Computed values

compound & space group & theory & result \\
\hline
orthorhombic Al$_4$As$_2$Se$_3$ & Imm2, orthorhombic & DFT-r2SCAN & unit cell volume 437.9 Å³; number of atoms in the cell 18 \\
Gd2CuO4 & I4/mmm & revPBE & unit cell volume (14 atoms) 187.2 Å³; volume per atom 13.37 Å³ \\
tetragonal AuHf$_2$Si$_2$ & P4/mbm, tetragonal & DFT-r2SCAN & unit cell volume 167.9 Å³; number of atoms in the cell 10 \\
monoclinic Ta$_5$ScC$_5$ & Cm, monoclinic & DFT-r2SCAN & unit cell volume (Z = 2) 267.7 Å³; volume per atom 12.17 Å³ \\
cubic AlTe & Fm-3m, cubic & DFT-PBEsol & unit cell volume 193.3 Å³; number of atoms in the cell 8 \\
orthorhombic MnCu$_2$SiSe$_4$ & Fmm2, orthorhombic & DFT-PBEsol & unit cell volume 671.6 Å³; number of formula units Z 4; volume per atom 20.99 Å³ \\
monoclinic LiTe$_2$S & Cm, monoclinic & DFT-PBEsol & unit cell volume (8 atoms) 194.9 Å³ \\
Na4NpO5 & I4/m & SevenNet-0 (machine-learned potential) & unit cell volume (20 atoms) 273.9 Å³ \\
SrAlSi & P-6m2 & MACE-MPA-0 (machine-learned potential) & unit cell volume (3 atoms) 73.70 Å³ \\
trigonal Rh$_2$CaO$_6$ & P-31m, trigonal & MACE-MPA-0 (machine-learned potential) & unit cell volume (Z = 1) 119.0 Å³ \\
monoclinic Y$_6$C$_3$SeS$_2$ & C2/m, monoclinic & HISS & unit cell volume 462.2 Å³; number of atoms in the cell 24; volume per atom 19.26 Å³ \\
triclinic SnCu$_2$SiBr$_{12}$ & P-1, triclinic & DFT-r2SCAN & unit cell volume 492.1 Å³; number of formula units Z 1 \\